Computed values

Task: estimate the HSE result for Pb (space group I4_1/amd).
Answer: unit cell volume 127.7 Å³ and number of atoms in the cell 4